trigonal In2NP (space group P3m1), (11-20) surface plane, 3.8 Å film by DFT-PBEsol -> calculated smallest direct gap 1.686 eV
NaWO3 (space group Pm-3m) by DFT-PBEsol -> lowest intraband plasma frequency over all polarization directions 5.41 eV, largest principal plasma frequency 5.41 eV, √⟨v_F²⟩ 8.23 10⁵ m/s, ρλ 13.8 10⁻¹⁶ Ω m², ρλ along the best axis 13.8 10⁻¹⁶ Ω m², ρ × λ (worst-case axis) 13.8 10⁻¹⁶ Ω m²
tetragonal double perovskite barium yttrium tantalate by DFT-r2SCAN -> theoretical density 7.05 g/cm^3, energy above the lowest-energy combination of other phases -85 meV atom⁻¹, cohesion energy 6.80 eV per atom
omega-phase titanium, +0.5% uniaxial strain along [1-100] by DFT-PBE -> calculated energy gap 0.00 eV; vs experiment: unstrained Ti (P63/mmc): band gap 0 eV (a metal, no gap)
CsLiBrCl (space group Cmcm) by r²SCAN+rVV10 -> net magnetization 0.00 μ_B/atom
orthorhombic europium(II) tetraborate (EuB4O7) (space group Pmn21) by DFT-r2SCAN -> theoretical density 5.07 g/cm^3, cohesion energy 6.65 eV per atom
orthorhombic CuAc2CsTeSe3 (space group Cmcm) by DFT-r2SCAN -> theoretical density 6.07 g/cm^3, energy above the lowest-energy combination of other phases 27 meV atom⁻¹, cohesion energy 4.44 eV per atom
rhombohedral zinc indium sulfide (ZnIn2S4) (space group R3m) by DFT-HSE06 -> calculated energy gap 1.08 eV; vs experiment: ZnIn2S4 (phase not stated): optical gap 2.43 eV (powder, direct, hydrothermal microspheres, UV-Vis DRS Tauc plot)
WMoS2Se2 (space group Cm), sheet, 1 layer by PET-OMat-S+D3(BJ) (machine-learned potential) -> cleaving energy 0.53 J m-2
triclinic H3F4NO2 (space group P1) by rev-vdW-DF2 -> calculated Eg^dir 4.62 eV
monoclinic InTlSb2O8 (space group C2) by r²SCAN+rVV10 -> theoretical density 7.65 g/cm^3, cohesion energy 4.27 eV per atom
hexagonal AgSrAs (space group P63/mmc), H_i^× center, 24-atom cell by DFT-r2SCAN -> maximum displacement of a host atom from its unrelaxed position 0.291 Å